Within r²SCAN+U, rhombohedral ZnMn(CO3)2 (No. 148) (at 300 K) is found to have a phonon frequency below which 50% of the heat is carried of 87 cm⁻¹ and a phonon frequency below which 90% of the heat is carried of 221 cm⁻¹.
cubic Co2FeSi (No. 225) (at 300 K) was studied in r2SCAN, where its phonon frequency below which 50% of the heat is carried equals 157 cm⁻¹ and its phonon frequency below which 90% of the heat is carried equals 256 cm⁻¹.
trigonal CaMgNiF6 (No. 163) (at 600 K) was studied in r²SCAN+U, where its phonon frequency below which 50% of the heat is carried equals 71 cm⁻¹ and its phonon frequency below which 90% of the heat is carried equals 213 cm⁻¹.
orthorhombic B2SO6 (No. 72) (at 600 K) was studied in r2SCAN, where its phonon frequency below which 50% of the heat is carried equals 135 cm⁻¹ and its phonon frequency below which 90% of the heat is carried equals 577 cm⁻¹.
Within r²SCAN+U+rVV10, orthorhombic titanium oxybromide (TiOBr) (No. 59) (at 600 K) is found to have a phonon frequency below which 50% of the heat is carried of 92 cm⁻¹ and a phonon frequency below which 90% of the heat is carried of 499 cm⁻¹.
Within r2SCAN, tetragonal W5Ge3 (No. 140) (at 300 K) is found to have a phonon frequency below which 50% of the heat is carried of 59 cm⁻¹ and a phonon frequency below which 90% of the heat is carried of 192 cm⁻¹.
orthorhombic germanium disulfide (at 600 K) was studied in r²SCAN+rVV10, where its phonon frequency below which 50% of the heat is carried equals 31 cm⁻¹ and its phonon frequency below which 90% of the heat is carried equals 201 cm⁻¹.
Within r2SCAN, monoclinic RbZn(HSeO3)2Br (No. 13) (at 300 K) is found to have a phonon frequency below which 50% of the heat is carried of 36 cm⁻¹ and a phonon frequency below which 90% of the heat is carried of 145 cm⁻¹.